scandium digermanide in Cmcm was studied in LDA, where its formation energy per atom equals -0.68 eV/atom.